At the DFT (r2SCAN) level, Ti2VC2 (space group C2/m, monoclinic) shows a Cv(50 K) of 5.0 J/(mol K), a Cv(100 K) of 27.5 J/(mol K), a Cv(200 K) of 67.0 J/(mol K), a Cv(298 K) of 89.5 J/(mol K), a Cv(600 K) of 113.5 J/(mol K) and a Cv(1000 K) of 120.5 J/(mol K).

According to DFT (r2SCAN), Sr3DyRhO6 (space group R-3c, rhombohedral) has a Cv(50 K) of 41 J/(mol K), a Cv(100 K) of 109 J/(mol K), a Cv(200 K) of 191 J/(mol K), a Cv(298 K) of 228 J/(mol K), a Cv(600 K) of 261 J/(mol K) and a Cv(1000 K) of 270 J/(mol K).

At the DFT (r2SCAN) level, Ag3Mg2PtO6 (space group C2/m, monoclinic) shows a Cv(50 K) of 49 J/(mol K), a Cv(100 K) of 102 J/(mol K), a Cv(200 K) of 186 J/(mol K), a Cv(298 K) of 233 J/(mol K), a Cv(600 K) of 280 J/(mol K) and a Cv(1000 K) of 292 J/(mol K).

According to DFT (r2SCAN), lithium orthothiostannate (Li4SnS4) (space group Pnma, orthorhombic) has a Cv(50 K) of 42.3 J/(mol K), a Cv(100 K) of 101.7 J/(mol K), a Cv(200 K) of 171.9 J/(mol K), a Cv(298 K) of 197.1 J/(mol K), a Cv(600 K) of 216.9 J/(mol K) and a Cv(1000 K) of 221.4 J/(mol K).

According to DFT (r2SCAN), Ba4InTaO8 (space group Cmmm) has a Cv(50 K) of 81 J/(mol K), a Cv(100 K) of 171 J/(mol K), a Cv(200 K) of 259 J/(mol K), a Cv(298 K) of 298 J/(mol K), a Cv(600 K) of 333 J/(mol K) and a Cv(1000 K) of 343 J/(mol K).

According to DFT (r2SCAN), Ca6InO8 (space group Fm-3m) has a Cv(50 K) of 32 J/(mol K), a Cv(100 K) of 126 J/(mol K), a Cv(200 K) of 262 J/(mol K), a Cv(298 K) of 316 J/(mol K), a Cv(600 K) of 358 J/(mol K) and a Cv(1000 K) of 369 J/(mol K).

According to DFT (r2SCAN), aluminate sodalite Ca4Al6O12Te has a Cv(50 K) of 76 J/(mol K), a Cv(100 K) of 177 J/(mol K), a Cv(200 K) of 320 J/(mol K), a Cv(298 K) of 407 J/(mol K), a Cv(600 K) of 515 J/(mol K) and a Cv(1000 K) of 550 J/(mol K).

According to r2SCAN+rVV10, C6H4Cl2CuN2S (space group P21/m, monoclinic) has a Cv(50 K) of 48 J/(mol K), a Cv(100 K) of 96 J/(mol K), a Cv(200 K) of 152 J/(mol K), a Cv(298 K) of 195 J/(mol K), a Cv(600 K) of 285 J/(mol K) and a Cv(1000 K) of 336 J/(mol K).